{"formula": "Cl1 O3 Tl1", "sg": "No. 160", "xc": "r2SCAN", "phonon free energy Fph(50 K) [meV per atom]": 62, "phonon free energy Fph(100 K) [meV per atom]": 56, "phonon free energy Fph(200 K) [meV per atom]": 34, "phonon free energy Fph(298 K) [meV per atom]": 4, "phonon free energy Fph(600 K) [meV per atom]": -123, "phonon free energy Fph(1000 K) [meV per atom]": -345}
{"formula": "Gd1 K1 O12 P4", "sg": "No. 15", "xc": "r2SCAN", "phonon free energy Fph(50 K) [meV per atom]": 94, "phonon free energy Fph(100 K) [meV per atom]": 92, "phonon free energy Fph(200 K) [meV per atom]": 83, "phonon free energy Fph(298 K) [meV per atom]": 68, "phonon free energy Fph(600 K) [meV per atom]": -9, "phonon free energy Fph(1000 K) [meV per atom]": -163}
{"formula": "inverse spinel Zn2SnO4", "sg": "No. 74", "xc": "r2SCAN", "phonon free energy Fph(50 K) [meV per atom]": 62, "phonon free energy Fph(100 K) [meV per atom]": 61, "phonon free energy Fph(200 K) [meV per atom]": 52, "phonon free energy Fph(298 K) [meV per atom]": 35, "phonon free energy Fph(600 K) [meV per atom]": -54, "phonon free energy Fph(1000 K) [meV per atom]": -227}
{"formula": "Sr1 Zn2", "sg": "No. 74", "xc": "r2SCAN", "phonon free energy Fph(50 K) [meV per atom]": 18, "phonon free energy Fph(100 K) [meV per atom]": 12, "phonon free energy Fph(200 K) [meV per atom]": -17, "phonon free energy Fph(298 K) [meV per atom]": -56, "phonon free energy Fph(600 K) [meV per atom]": -223, "phonon free energy Fph(1000 K) [meV per atom]": -505}